Crystal & Symmetry & Method & Remark & Result \\
\hline
V$_{3}$In & No. 194 & MACE-MPA-0 (machine-learned potential) & without LO-TO splitting & highest-frequency Γ mode without LO–TO splitting 192 cm⁻¹ \\
CaPtO$_{3}$ & No. 62 & r2SCAN & - & Ca RMS displacement per axis at 0 K 0.046 Å; Pt RMS displacement per axis at 0 K 0.025 Å; O RMS displacement per axis at 0 K 0.056 Å \\